formula & space group & system & theory & median free path (heat carriers) [nm] & median speed (heat carriers) [km/s] & median lifetime (heat carriers) [ps] \\
\hline
tetragonal Na$_2$CaP$_4$O$_{12}$ & P4/nbm & at 600 kelvin & r2SCAN meta-GGA & 2.9 & 2.8 & 1.2 \\
triclinic K$_6$Pb$_2$O$_5$ & P$\bar{1}$ & at 300 kelvin & r2SCAN meta-GGA & 27 & 1.7 & 13 \\
monoclinic Ba$_6$O$_5$F & C2/m & at 300 kelvin & r2SCAN meta-GGA & 51 & 2.1 & 20 \\
triclinic BaAlSi$_5$O$_2$N$_7$ & P1 & at 600 kelvin & r2SCAN meta-GGA & 4.0 & 3.0 & 1.4 \\